Calculated properties

We ran HSE06 + spin-orbit coupling on the Cd0.625Zn0.375Se/Zn0.5Mg0.5Se0.875Te0.125 heterojunction, pseudomorphic on InP(001) and found that its electron barrier from the first layer into the second is 0.793 eV, its hole barrier from the first layer into the second is 0.138 eV, its calculated first layer's gap is 1.62 eV and its calculated second layer's gap is 2.55 eV.

We ran DFT-r2SCAN on CuGe2Pt7 in No. 139 and found that its permittivity at 633 nm (ε1) is -5.8 and its permittivity at 633 nm (ε2) is 21.

We ran DFT-r2SCAN on Ba2BiPd6Zn in No. 12 and found that its unscreened plasma energy of free electrons is 2.35 eV, its least unscreened plasma energy over polarisations is 1.73 eV, its sunlight absorbed by an opaque piece is 47 %, its daylight through a 10 nm film is 25 %, its width of hyperbolic range is 0.00 eV and its mean interband ε2 from 800 to 2500 nm is 27.

We ran r2SCAN shifted to the HSE06 gap on FMgSbSr in No. 129 and found that its refractive index at 589 nm (across c) is 3.03 and its refractive index at 589 nm (along c) is 2.82.

When AlO6Pt2 in No. 58 is calculated with DFT-r2SCAN, the log moment slope with log volume is 0.08 and the hydrostatic bulk modulus is 167 GPa.

We ran DFT-PBEsol on Ga3Al2As5 in I-4m2 (+1.5% uniaxial strain along [100]) and found that its electron effective mass is 0.06 electron masses.

We ran r2SCAN+rVV10 with HSE06 band edges on monolayer WSeS stacked on monolayer WS2 and found that its electron barrier from the lower sheet into the upper is -0.193 eV.

We ran r2SCAN+rVV10 on CaCl4RbTl in No. 107 and found that its band centre from the valence band top (filled shells, Cl 3p) is -1.08 eV.

We ran DFT-r2SCAN on C2HfMn2 in No. 194 and found that its largest atomic moment is 2.25 μB, its magnetisation is 0.90 T, its size of the spin polarisation at Fermi level is 16 % and its lead of parallel spins over the best other order is 13 meV per magnetic atom.

When r-BS in R-3m is calculated with N12-SX, the calculated band gap is 3.06 eV. Experimentally, it has an optical gap of 3.1 eV (rhombohedral (r-BS), powder, absorption onset at 400 nm, p-type, UV-vis absorption).

We ran DFT-r2SCAN on Pt4Si2Y3 in No. 12 and found that its plasma frequency is 3.69 eV, its rms Fermi velocity is 4.82 ×10⁵ m/s, its resistivity times mean free path is 18.4 ×10⁻¹⁶ Ω m², its lowest plasma frequency is 2.80 eV, its highest plasma frequency is 4.80 eV and its resistivity times mean free path along best axis is 11.8 ×10⁻¹⁶ Ω m².

We ran DFT-HSE06 on zinc pyrovanadate (Zn2V2O7) in No. 2 and found that its calculated least direct gap is 3.76 eV.

We ran r2SCAN + spin-orbit coupling on trithorium tetraphosphide (Th3P4) in No. 220 and found that its valence spin splitting is 0.00 meV and its conduction spin splitting is 2 meV.

When Pa-3 SrN2O6(100) on Pnma Cs2S(001), fit 2 is calculated with r2SCAN+rVV10 with HSE06 band edges, the valence offset (film less substrate) is -4.35 eV and the conduction offset (film less substrate) is -1.79 eV.

We ran DFT-r2SCAN on AlTiY2 in No. 225 and found that its volume is 24.8 Å³ per atom.

When Br6LiSr2Tl in No. 146 is calculated with DFT-HSE06, the calculated least direct gap is 4.82 eV, the calculated band gap with spin-orbit coupling is 4.55 eV and the calculated least direct gap with spin-orbit coupling is 4.58 eV.

We ran DFT-r2SCAN on hafnium metal (Hf) in No. 42 and found that its interband ε2 (0.5 eV) is 69, its interband ε2 (0.75 eV) is 46, its interband ε2 (1 eV) is 46, its interband ε2 (1.25 eV) is 34, its interband ε2 (1.5 eV) is 23 and its interband ε2 (2 eV) is 17.

When wurtzite-stannite copper zinc silicon selenide is calculated with DFT-r2SCAN, the band gap's slope at 300 K (by vibrations at a fixed lattice) is -0.14 meV/K, the band gap's zero point shift (by vibrations at a fixed lattice) is -42 meV and the band gap's shift at 300 K (by vibrations at a fixed lattice) is -67 meV.

We ran DFT-r2SCAN on Y3Sc2Al3 in Immm and found that its permittivity at 633 nm (ε1) is 2.8 and its permittivity at 633 nm (ε2) is 25.

When MgBeSn2P4 in I-4 is calculated with DFT-r2SCAN, the largest shear thickness coupling k2 is 0.0 %, the largest clamped film e31f is 0.05 C/m² and the largest harvesting figure is 0 GPa.

When ordered MgAl0.5In1.5O4 in No. 166 (on the lattice of Mg2AlGa3O8) is calculated with DFT-r2SCAN, the lowest optical phonon at the zone centre (negative if imaginary) is 68.88 cm⁻¹, the mean electronic relative permittivity is 3.374, the long-wavelength refractive index (mean over directions) is 1.837 and the birefringence (extraordinary less ordinary index) is 0.001.

We ran r2SCAN with HSE06 band edges on Tb substituting for In in InAlO3 in P6_3/mmc (growth conditions most conducive to defect formation) and found that its formation energy with Fermi level at valence band top (charge 0) is 0.90 eV.

We ran DFT-r2SCAN on B2CaFeRu in No. 119 and found that its unscreened plasma energy of free electrons is 2.51 eV, its least unscreened plasma energy over polarisations is 0.55 eV, its lowest plasmon is 14.72 eV, its sunlight absorbed by an opaque piece is 55 %, its daylight through a 10 nm film is 42 % and its width of hyperbolic range is 0.05 eV.

We ran DFT-r2SCAN on Ba2PdSn4Zn3 in No. 115 and found that its states at the Fermi level is 0.41 per eV per atom.